DFT results

| Formula | Space group | Case | Method | Remark | Result |
|---|---|---|---|---|---|
| V7Cu | Im-3m, cubic | - | LDA | - | density of states within about 0.2 eV of the Fermi level 1.285 states/eV per atom |
| TaVGa | Imma, orthorhombic | - | rVV10 | - | density of states within about 0.2 eV of the Fermi level 0.739 states/eV per atom |
| Mg3La3RuPd2 | P-62m, hexagonal | - | BLYP | - | density of states within about 0.2 eV of the Fermi level 0.708 states/eV per atom |
| Ca2Pd2Li | Immm | - | r2SCAN+D3(BJ)-ATM | - | density of states within about 0.2 eV of the Fermi level 0.356 states/eV per atom |
| PtIrSi | F-43m, cubic | - | LDA | - | density of states within about 0.2 eV of the Fermi level 0.291 states/eV per atom; mean Fermi velocity 10.58 10⁵ m/s; shear modulus (Hill average) 100.4 GPa; Young's modulus (Hill average) 268.1 GPa; elastic constant C11 498.7 GPa; elastic constant C12 156.4 GPa |
| CrCo2NiN | P4/mmm, tetragonal | - | GGA-PBEsol | - | density of states within about 0.2 eV of the Fermi level 1.200 states/eV per atom; spin polarisation near the Fermi level -2.21 %; largest spin moment on one atom 1.416 μB; magnetocrystalline anisotropy (positive for an easy axis) -0.053 meV/atom; magnetocrystalline anisotropy per volume (positive for an easy axis) -0.846 MJ/m³; orbital moment of the most magnetic element 0.009 μB |
| Cu3Ag3In2 | R-3m | - | r²SCAN | doubtful: the k-mesh, or the interpolation on it, may be too coarse | density of states within about 0.2 eV of the Fermi level 0.295 states/eV per atom |
| TiAl3-type Pd3In | I4/mmm, tetragonal | -3% uniaxial strain along [100] | r²SCAN | - | density of states within about 0.2 eV of the Fermi level 0.420 states/eV per atom; mean Fermi velocity 6.420 10⁵ m/s; energy relative to the unstrained cell 4.361 meV/atom; uniaxial stress, positive in tension -2.684 GPa |
| PtCu3 | Pm-3m, cubic | +2% biaxial strain in the (110) plane, other dimensions held | GGA-PBEsol | - | density of states within about 0.2 eV of the Fermi level 0.481 states/eV per atom; energy relative to the unstrained cell 12.76 meV/atom; mean in-plane stress, positive in tension 7.933 GPa |
| Rh2Ni3 | Immm, orthorhombic | - | MS-PBEl | - | density of states within about 0.2 eV of the Fermi level 1.055 states/eV per atom; spin polarisation near the Fermi level -45.65 %; largest spin moment on one atom 0.895 μB |
| MgSc2Pd3 | P4/mmm | (101) surface, 9.3 Å film | GGA-PBEsol | - | density of states within about 0.2 eV of the Fermi level 0.555 states/eV per atom |
| RuAgGaAl | F-43m, cubic | - | LDA | - | density of states within about 0.2 eV of the Fermi level 0.476 states/eV per atom; mean Fermi velocity 6.313 10⁵ m/s |
| A15 Ti3Ir | Pm-3n | - | vdW-DF-cx | - | density of states within about 0.2 eV of the Fermi level 1.350 states/eV per atom |
| (100)-oriented CaMg2Cu4 surface | I4/mmm, tetragonal | 16.4 Å film | SG4 | - | density of states within about 0.2 eV of the Fermi level 0.396 states/eV per atom |
| HfGe2 (hafnium digermanide) | P6_222, hexagonal | (0001) face, 11.6 Å film | GGA-PBEsol | doubtful | density of states within about 0.2 eV of the Fermi level 0.489 states/eV per atom |
| Sr2IrO3 | Immm, orthorhombic | on the lattice of Ba2IrO3 | r2SCAN-L | - | density of states within about 0.2 eV of the Fermi level 0.297 states/eV per atom |